Computed values

r2SCAN run on largely disordered CaPt/amorphous ZrO₂ interface, with 2 interfacial O atoms per nm² (remark: a learned potential made the glass; this method failed its lab check) finished: effective work function = 3.521 eV
r2SCAN run on Ca₂Rh₅B₄ (Fmmm) finished: elastic stiffness constant C11 = 339 GPa, elastic stiffness constant C12 = 88.5 GPa, elastic stiffness constant C13 = 91.0 GPa, elastic stiffness constant C22 = 254 GPa, elastic stiffness constant C23 = 119 GPa, elastic stiffness constant C33 = 368 GPa
HSE06 run on La₂Ti₂O₇ (P2₁), fluorine substitutional on oxygen, 2a site at (0.4, 0.76, 0.06) (remark: further charges may be stable) finished: luminescence band width at room temperature for capture of a hole by the defect with charge 0 = 0.71 eV
r2SCAN run on NbV₅W₆ (Immm) finished: absorption cross section per unit volume of a small sphere in water from 400 to 700 nm = 11 μm²/μm³, absorption cross section per unit volume of a small sphere in water from 700 to 1350 nm = 4.6 μm²/μm³
r²SCAN+rVV10 run on tetragonal LaOF(101)/orthorhombic MoO₃(100) stack finished: ideal work of separation = 0.402 J m-2, closest atomic contact across the interface = 2.70 Å, interface dipole Δ = -0.546 eV
r²SCAN+rVV10 run on La₄SnSiTe₂ (P2/m) finished: Sn 5p electron count per atom (filled states) = 3.0, centre of gravity of the occupied Sn 5p states with respect to the Fermi energy = -0.79 eV, Si 3p electron count per atom (filled states) = 3.1, centre of gravity of the occupied Si 3p states with respect to the Fermi energy = -0.83 eV, Te 5s electron count per atom (filled states) = 1.6, centre of gravity of the occupied Te 5s states with respect to the Fermi energy = -11.30 eV
r²SCAN+rVV10 run on MoO₃-II (P2₁/m) finished: energy above the ground-state hull = 24 meV/atom, cohesive energy (E_coh) = 5.71 eV/atom, volumetric mass density = 4.84 g/cc; vs experimental value: MoO3 (rhombic, Pnma): cohesive energy = 5.5367 eV per atom (0 K), density = 4.7 g/cm³
HSE06 run on Ge2.667Si0.333N4 (P63/m), random alloy finished: computed energy gap = 3.97 eV
r²SCAN+rVV10 with HSE06 band edges run on Fm-3m KF(100) on I-42d CuInS2(110) finished: ΔE_v (KF relative to CuInS₂) = -4.92 eV, ΔE_c (KF relative to CuInS₂) = 2.29 eV
r2SCAN run on LaPd₅Ga₇ (Imm2) finished: lanthanum electric field gradient (V_zz) = 6.19 ×10²¹ V/m², EFG asymmetry (La) = 0.88, abs(C_Q) for La = 30.8 MHz, highest pure quadrupole resonance frequency of lanthanum = 6.06 MHz
r2SCAN run on Pd₄Pt₄Bi (I4/mmm) finished: volumetric mass density = 16.31 g/cc, energy above the convex hull of competing phases = 16 meV/atom, cohesive energy (E_coh) = 4.69 eV/atom, N(E_F) = 0.97 per eV per atom
r²SCAN+U run on Li₂CeMoO₄ (I4̄m2) (remark: One compound that might be among its lowest competing phases, LiCe9Mo16O35 (space group C2/m, with 61 atoms in its primitive cell), went uncalculated, so the energy above the hull may be too low) finished: energy above the ground-state hull = 140 meV/atom